DFT results

## Al$_{4}$Bi$_{2}$O$_{9}$ in No. 55, Al antisite on the Bi site, defect formation energy minimized over growth conditions
r²SCAN with HSE06 band edges results
remark: further charges may be stable
E_f(q = 0, EF = E_VBM): 1.63 eV
E_f(q = -1, EF = E_VBM): 5.85 eV